DFT results

PET-OMAD-S (machine-learned potential) predicts that ZrWC2 [P-6m2] has a unit cell volume (4 atoms) of 46.32 Å³.
GGA-PBE predicts that dhcp Au has a conventional cell volume of 73.44 Å³ and a number of atoms in the cell of 4.
r²SCAN predicts that ordered Mg0.25Zn0.75O [Pmn21] has a unit cell volume (16 atoms) of 189.0 Å³.
r2SCAN+rVV10 predicts that Ta2Se8I [I422] has a unit cell volume of 1170 Å³, a number of atoms in the cell of 44 and a volume per atom of 26.60 Å³.
LDA predicts that WAs2 (tungsten arsenide) [I4/mmm] has a volume of the unit cell of 103.6 Å³ and a number of formula units Z of 2.
r2SCAN-L gives VCuAl2 intermetallic [P4/mmm] a unit cell volume of 53.79 Å³ and a number of atoms in the cell of 4.
GGA-PBEsol predicts that La3Zn2Cd4 intermetallic [C2/m] has a cell volume V (Z = 2) of 434.8 Å³.
SevenNet-l3i5 (machine-learned potential) gives Li4MnPd5 intermetallic [P4/mmm] (remark: not the ground state) a unit cell volume of 137.5 Å³, a number of formula units Z of 1 and a volume per atom of 13.75 Å³.
r²SCAN gives Y4MgNi4 intermetallic [Immm] a volume of the unit cell of 370.3 Å³ and a number of formula units Z of 2.
r²SCAN predicts that rock-salt SnSe [Fm-3m] has a volume of the unit cell (8 atoms) of 217.1 Å³.
r²SCAN predicts that Ruddlesden–Popper Sr3Ti2O7 [I4/mmm] has a conventional cell volume (24 atoms) of 311.3 Å³.
HSE06+D3(BJ) gives Pt2Br5ClI2 [Cm] a conventional cell volume of 530.0 Å³ and a number of formula units Z of 2.
SevenNet-0 (machine-learned potential) predicts that MgScPd4Ga2 [R-3m] has a cell volume V (hexagonal axes) of 383.1 Å³ and a number of formula units Z of 3.
MACE-MPA-0 (machine-learned potential) gives LaAuGa2Al4 intermetallic [P4/mmm] a unit cell volume (Z = 1) of 157.8 Å³ and a volume per atom of 19.72 Å³.
r²SCAN gives PdAg2Zn9 intermetallic [P-1] a conventional cell volume of 174.2 Å³ and a number of formula units Z of 1.
r²SCAN predicts that KRhF6 (potassium rhodium fluoride) [R-3] (remark: doubtful: two programs disagree under PBEsol) has a unit cell volume (hexagonal axes, 24 atoms) of 390.6 Å³.
GGA-PBEsol gives TaNb3As2N2 [Cm] a conventional cell volume (16 atoms) of 220.4 Å³ and a volume per atom of 13.77 Å³.
r²SCAN predicts that ThNiIn intermetallic [P-62m] has a conventional cell volume of 192.9 Å³ and a number of formula units Z of 3.
r²SCAN gives ScZrNiCu intermetallic [Amm2] a unit cell volume (Z = 2) of 135.3 Å³ and a volume per atom of 16.91 Å³.
PBE+SOC gives CuAl intermetallic [Pm-3m] a volume of the unit cell of 26.86 Å³, a number of formula units Z of 1 and a volume per atom of 13.43 Å³.
r²SCAN predicts that HfAl2Ga6 intermetallic [P6/mmm] has a conventional cell volume (9 atoms) of 152.7 Å³.
rev-vdW-DF2 gives CdPbO2 (cadmium lead oxide) [P4mm] a unit cell volume of 71.31 Å³ and a number of atoms in the cell of 4.
GGA-PBEsol predicts that Ti4Ru intermetallic [R-3m] has a conventional cell volume (hexagonal axes) of 232.0 Å³, a number of atoms in the cell of 15 and a volume per atom of 15.47 Å³.
r²SCAN predicts that Ca3Ac2Ge4 (calcium actinium germanide) [P21/c] has a cell volume V of 504.4 Å³ and a number of atoms in the cell of 18.
rVV10 gives Sn2Ge2SSe3 [Pm] a unit cell volume of 419.6 Å³, a number of atoms in the cell of 16 and a volume per atom of 26.23 Å³.
GGA-PBE gives Zr3NbN4 (zirconium niobium nitride) [Pm-3m] a conventional cell volume of 94.21 Å³ and a number of atoms in the cell of 8.
r2SCANh gives NaInSe2 (sodium indium selenide) [I-42d] a unit cell volume of 483.7 Å³, a number of atoms in the cell of 16 and a volume per atom of 30.23 Å³.
r²SCAN predicts that CuAuSe2S2 [P21/m] has a volume of the conventional unit cell (Z = 2) of 251.6 Å³ and a volume per atom of 20.97 Å³.
r²SCAN gives KMnS2 [I-4m2] a unit cell volume (8 atoms) of 185.4 Å³.
r²SCAN gives SnGe6Se3S2Te2 [Imm2] a unit cell volume of 694.4 Å³ and a number of formula units Z of 2.
AM05 predicts that LiTiNO [Pmmn] has a unit-cell volume of 72.03 Å³ and a number of formula units Z of 2.
LDA gives SnGe2Se3 [P3m1] a conventional cell volume (6 atoms) of 137.1 Å³ and a volume per atom of 22.85 Å³.